## Y2MgTe4 [No. 10]
r²SCAN+rVV10 results
Fröhlich coupling α of the holes: 1.14
binding of the holes' large polaron: 28.4 meV
mean energy of the longitudinal polar phonons: 25 meV
static permittivity behind the polarons: 19.4